First-principles data

Compound	Space group	Theory	Remark	Result
Sc₂CS	P6₃/mmc, No. 194	r2SCAN+rVV10	-	cell volume V (Z = 2) 121.9 Å³
Zr₁₀Ga₃Sb₃	P-62m, No. 189	r2SCAN+rVV10	-	volume of the conventional unit cell (16 atoms) 339.7 Å³
Fe₄O₅	Cmcm, No. 63	optB88-vdW	-	conventional cell volume (Z = 4) 352.4 Å³; volume per atom 9.790 Å³
La₂AlRuO₆	P4/mmm, No. 123	DFT-LDA	-	unit cell volume (Z = 1) 111.6 Å³; volume per atom 11.16 Å³
CdHg₂ZnS₄	P3m1, No. 156	SevenNet-l3i5 (machine-learned potential)	-	cell volume 201.0 Å³; number of formula units Z 1
Nb₃Zn₂	I4/mmm, No. 139	SOGGA	-	conventional cell volume 161.7 Å³; number of atoms in the cell 10
Ta3Ru2	P4/m	DFT (PBEsol)	-	unit-cell volume 158.3 Å³; number of formula units Z 2
CsLaCdSe₃	Cmcm, No. 63	HSE06 hybrid DFT	-	volume of the unit cell (24 atoms) 840.5 Å³; volume per atom 35.02 Å³
Fe₂Co₅Ni₂Pd₃	C2/m, No. 12	DFT (PBEsol)	-	unit-cell volume 281.8 Å³; number of atoms in the cell 24
Ba₂CrO₄	Pnma, No. 62	r2SCAN+U	-	volume of the conventional unit cell 474.3 Å³; number of formula units Z 4
indium monosulfide (InS)	P6₃/mmc, No. 194	HSE06+D3	-	unit cell volume 203.4 Å³; number of atoms in the cell 8
YNi₂Ge₂	I4/mmm, No. 139	r2SCAN+rVV10	-	unit cell volume 157.4 Å³; number of atoms in the cell 10
PbAl2S3	P-31m	r2SCAN meta-GGA	-	cell volume V 299.8 Å³; number of atoms in the cell 12; volume per atom 24.98 Å³
Cu₂InSeS₂	Cc, No. 9	PET-OMAD-S (machine-learned potential)	-	volume of the unit cell 488.3 Å³; number of atoms in the cell 24
YAg₂Si₂	Fmmm, No. 69	HSEsol	-	conventional cell volume (20 atoms) 358.0 Å³
PbHg₃CdZn₄Sn₃O₁₆	P1, No. 1	r2SCAN meta-GGA	-	unit cell volume (28 atoms) 370.4 Å³; volume per atom 13.23 Å³
CuMoO₃	C2/c, No. 15	r2SCAN meta-GGA	-	cell volume 944.8 Å³; number of atoms in the cell 80
Pt₄AgPdSn₂	R3m, No. 160	PET-OMat-S (machine-learned potential)	-	volume of the unit cell (hexagonal axes) 411.9 Å³; number of formula units Z 3; volume per atom 17.16 Å³
SO2	P212121	rVV10	doubtful: two programs disagree under rVV10	cell volume V 204.6 Å³; number of atoms in the cell 12
Ta₅MoCN₅	P3m1, No. 156	r2SCAN+SOC	-	conventional cell volume (Z = 1) 129.1 Å³
NbVAl₂	P4/mmm, No. 123	r2SCAN meta-GGA	-	volume of the unit cell (Z = 1) 62.28 Å³
Co₂RhCl₈	C2/m, No. 12	r2SCAN+U+rVV10	-	volume of the unit cell 476.7 Å³; number of atoms in the cell 22; volume per atom 21.67 Å³
Mn₅In₂Al	I4/mmm, No. 139	MACE-MPA-0 (machine-learned potential)	doubtful: it relaxed to a cell whose proportions differ from the given one's by over 8%	cell volume 239.9 Å³; number of formula units Z 2
Ta₃Mo₃Ge₂Si	P-62m, No. 189	SevenNet-0 (machine-learned potential)	-	cell volume V 144.7 Å³; number of formula units Z 1